Simulation summary

- RbGeBi (P63mc): DFT-PBEsol unit cell volume 211.8 Å³, number of formula units Z 2